BaB₂Se₄ (No. 9), fluorine on the selenium site (FSe), on the 4a site, fractional coordinates 0.1, 0.22, 0.53 by r2SCAN+rVV10 with HSE06 band edges (remark: further charges may be stable) -> transition level above valence band (+1/-1) 2.44 eV, transition level below conduction band (+1/-1) 0.48 eV
Cd5Cu (P4/mmm) by PET-OMAD-S (machine-learned potential) -> volume 18.8 Å³/atom
SrMgSi₂ (No. 62) by r2SCAN -> states at the Fermi level 0.13 per eV per atom
Hf₃Zr₃CoAs₂ (No. 189) by r2SCAN -> shear modulus 84.4 GPa, Young's modulus 211 GPa, Poisson ratio 0.25, density 9.88 g/cm³, hydrostatic bulk modulus 138 GPa, universal anisotropy index 0.13
Zn₂TiON₂ (No. 4) by r2SCAN -> formation energy -1.27 eV/atom
Ni5Sn (Cmmm) by N12 -> computed band gap 0.00 eV
Ti₂Co₃In (No. 123) by r2SCAN -> permittivity at 633 nm (ε1) 17, permittivity at 633 nm (ε2) 27
Li₃Nb₂V₅Pd₄ (No. 51) by r2SCAN (remark: the magnetic order is undecided) -> magnetic moment 0.00 μB/atom
CrSnO₂ (No. 194), for T = 600 K by r2SCAN+U -> frequency below which heat is carried in 100 nm grains (50%) 179 cm-1, frequency below which heat is carried in 100 nm grains (90%) 311 cm-1
C₆H₁₂N₂O₅S (No. 2) by r2SCAN+rVV10 -> elastic constant (C45) -2.6 GPa, elastic constant (C46) 0.2 GPa, elastic constant (C56) 1.3 GPa
Co₃RhSe₈ (No. 12) by r2SCAN+rVV10 -> reflectance (450 nm) 50 %, reflectance (550 nm) 50 %, reflectance (633 nm) 48 %, reflectance (650 nm) 47 %
Pd₇SnSb₂As₂ (No. 139) by HSE06 -> computed band gap 0.00 eV
Ni2PtZn4 (I4/mmm) by r2SCAN (remark: metallic, and in good metals electrons carry most of the heat) -> bulk over shear modulus 2.63, longitudinal sound speed 4.79 km/s, transverse sound speed 2.41 km/s, mean sound speed 2.70 km/s, Debye temperature 334 K, minimum lattice thermal conductivity 0.92 W/(m K)
BaCaZn₄ (No. 71) by r2SCAN -> resistivity times mean free path along worst axis 20.9 ×10⁻¹⁶ Ω m²
Ca₂YZn₆ (No. 191) by r2SCAN -> elastic constant (C11) 101 GPa, elastic constant (C12) 49.4 GPa, elastic constant (C13) 44.0 GPa, elastic constant (C33) 49.8 GPa, elastic constant (C44) 33.3 GPa
Zn2FeWO6 (P21/c) by r2SCAN+U -> field gradient Vzz (Zn) -4.77 ×10²¹ V/m², field gradient's asymmetry (Zn) 0.38, quadrupole coupling size (Zn) 14.1 MHz, highest NQR line (Zn) 4.10 MHz, field gradient Vzz (Fe) 11.4 ×10²¹ V/m², field gradient's asymmetry (Fe) 0.43
CrB-type ThCo by PBEsol + spin-orbit coupling -> electron phonon coupling lambda 0.41, three lowest branches share of lambda 48 %, superconducting temperature 0.23 K, superconducting temperature anisotropic 0.26 K, superconducting temperature by McMillan's formula 0.27 K, superconducting temperature by Allen and Dynes formula 0.28 K
NiPt₂Cu (No. 123) by r2SCAN -> plasma frequency 6.26 eV, rms Fermi velocity 5.41 ×10⁵ m/s, resistivity times mean free path 7.76 ×10⁻¹⁶ Ω m², lowest plasma frequency 5.94 eV, highest plasma frequency 6.41 eV, resistivity times mean free path along best axis 7.46 ×10⁻¹⁶ Ω m²
Y6FeSi2S14 (P3) by r2SCAN -> bulk modulus 72 GPa
Ag₂AsPS₄ (No. 1) by r2SCAN+rVV10 -> mean phonon frequency (Ag) 77 cm-1, mean phonon frequency (As) 163 cm-1, mean phonon frequency (P) 296 cm-1, mean phonon frequency (S) 245 cm-1
Sr₃TiMo₂O₉ (No. 5) by r2SCAN+U -> hole mass (along b) 0.75 m_e, hole mass (at 5° from [10−1]) 8.2 m_e, hole mass (at 14° from [101]) 35 m_e
Hg2P2O7·2H2O (P-1), C on O's site, site 2i at 0.16 0.76 0.02 by r2SCAN with HSE06 band edges -> zero phonon line (electron capture at charge +1) 2.02 eV, relaxation energy (electron capture at charge +1) 1.63 eV, mean phonon energy (electron capture at charge +1) 56 meV, classical barrier to nonradiative capture (electron capture at charge +1) 0.02 eV
Sc₂In₃AlN₆ (No. 65), with the lattice vectors of Sc₂Ga₃AlN₆ by DD-PBE0 -> computed band gap 2.83 eV
ScCdSn (No. 63) by optPBE-vdW -> density of states within about 0.4 eV of the Fermi level 0.546 states/eV per atom